r²SCAN run on orthorhombic Sr2Au3Zn5 [Ibam] finished: net moment = 0.00 μB per atom
r²SCAN run on monoclinic Ba5MnN5 [C2/m] finished: mean electron mass = 5.30 electron masses
r²SCAN run on monoclinic AgAlGe2O6 [C2/c] finished: electron Frohlich coupling = 2.20, electron polaron binding = 113 meV, electron polaron mass = 0.63 m_e, hole Frohlich coupling = 6.80, mean longitudinal polar phonon = 50 meV
r²SCAN run on monoclinic ScZrAu2 [Pm] finished: quadrupole coupling size (Zr) = 5.48 MHz, highest NQR line (Zr) = 1.51 MHz